Simulation summary

[DFT (r2SCAN)] Al₅Rh₂ (space group P6₃/mmc, No. 194), calculated at 600 K: third-order force as a percentage of the second-order force for classical thermal displacements = 21, percentage of the inverse lifetime of heat-carrying phonons due to four-phonon collisions = 8, percentage of κ_lat carried by phonon coherences = 15
[WC] W5Mo3 (space group P4/mmm), (110) surface, 6.7 Å film: work function = 4.55 eV
[DFT (r2SCAN)] ZnPd₅Se (space group P4/mmm, No. 123): imaginary dielectric function ε2 (interband only) at 3 eV = 11, imaginary dielectric function ε2 (interband only) at 5 eV = 5.0
[r²SCAN shifted to the HSE06 gap] HfAc₂N₂Se₂ (space group I4/mmm, No. 139): static index of refraction (electronic only) = 2.69, ε∞ = 7.22, real part of the complex refractive index at 589 nm = 3.00, static electronic birefringence = 0.018, Δn at 589 nm = 0.184, direct-transition absorption onset at α = 1 × 10⁴ cm⁻¹ = 2.11 eV